Computed values

HSE06+D3 predicts that LiMgAs [Pnma, #62] has a formation enthalpy of -0.87 eV per atom.
r²SCAN+rVV10 predicts that Mn2PbAs2 [P-3m1, #164] has a formation enthalpy of -0.31 eV per atom.